Computed values

## AgCuIn$_2$S$_4$ (space group I$\bar{4}$2m, No. 121)
N12 results
extinction coefficient at 193 nm: 1.805

## Ir$_2$HgGa (space group P4$_2$/mmc, No. 131)
r2SCAN results
extinction coefficient at 193 nm: 2.286